{"compound": "In2BiSbO8", "space_group": "Immm", "method": "HSE06 hybrid DFT", "unit-cell volume [Å³]": 306.3, "number of atoms in the cell": 24}
{"compound": "Sb2SO6", "space_group": "C2/c", "method": "PET-MAD-S 1.6 (machine-learned potential)", "volume of the conventional unit cell [Å³]": 511.6, "number of atoms in the cell": 36}
{"compound": "Sr2PbMgNb2O9", "space_group": "P-3m1", "method": "PET-OMat-S (machine-learned potential)", "volume of the conventional unit cell [Å³]": 201.7, "number of formula units Z": 1, "volume per atom [Å³]": 13.44}
{"compound": "Ga3BP4", "space_group": "R3m", "method": "DFT (PBEsol)", "unit cell volume (hexagonal axes) [Å³]": 430.0, "number of atoms in the cell": 24, "volume per atom [Å³]": 17.92}
{"compound": "Co2Pd8Ga", "space_group": "C2/m", "method": "DFT (PBEsol)", "unit cell volume [Å³]": 304.7, "number of atoms in the cell": 22}
{"compound": "ordered Ba0.5Sr0.5Cu2O2", "space_group": "I-4m2", "method": "r2SCAN meta-GGA", "volume of the conventional unit cell (20 atoms) [Å³]": 311.6}
{"compound": "Sr2PdAg intermetallic", "space_group": "R3m", "method": "vdW-DF-cx", "conventional cell volume (hexagonal axes) [Å³]": 405.5, "number of formula units Z": 3}
{"compound": "scandium aluminum nitride Sc2AlN3", "space_group": "C2/c", "method": "PET-OMat-S (machine-learned potential)", "conventional cell volume [Å³]": 254.8, "number of formula units Z": 4}
{"compound": "ordered CuGa0.5Al0.5S2", "space_group": "Fmm2", "method": "DFT (PBEsol)", "remark": "doubtful: it relaxed to a cell whose proportions differ from the given one's by over 8%", "volume of the conventional unit cell [Å³]": 579.2, "number of atoms in the cell": 32}
{"compound": "AuZnIn intermetallic", "space_group": "F-43m", "method": "DFT-LDA", "volume of the conventional unit cell [Å³]": 237.6, "number of formula units Z": 4}
{"compound": "SnGe2CSi8", "space_group": "C2", "method": "PET-OMAD-S (machine-learned potential)", "unit cell volume (24 atoms) [Å³]": 464.6}
{"compound": "BeB7P8", "space_group": "F-43m", "method": "r2SCAN meta-GGA", "unit cell volume [Å³]": 769.3, "number of formula units Z": 4}